formula; space group; system; functional; remark; result
trigonal AlIn₂As₂Sb; No. 156; -; PET-OMAD-S (machine-learned potential); without LO-TO splitting; highest-frequency Γ mode without LO–TO splitting 340 cm-1
BiScSe₂Te; -; two-dimensional structure; DFT-LDA; -; enthalpy of formation -0.84 eV per atom
rhombohedral GaYSe₂; No. 166; neutral Se vacancy defect; r2SCAN+rVV10; -; vacancy-induced change in total magnetic moment 0.00 μB
tetragonal AlTaO₄ (aluminum tantalate); No. 109; -; HSE06@PBE; -; calculated minimum direct band gap 4.576 eV
BaSr3As2; P-3m1; -; r2SCAN meta-GGA; -; enthalpy of formation -1.05 eV per atom
trigonal PbGeTeO₆; No. 149; -; DD-r2SCANH with spin-orbit coupling; -; minimum direct energy gap less the fundamental gap with the dielectric-dependent hybrid DD-r²SCANH 0.36 eV
NaLi2Cd3P3; I-4m2; -; r2SCAN meta-GGA; -; atomic volume 19.8 Å3/atom
L21 AlNbRu₂; -; -; DFT (PBEsol); -; PBEsol temperature derivative of pressure at constant volume and 300 K 4.57 MPa/K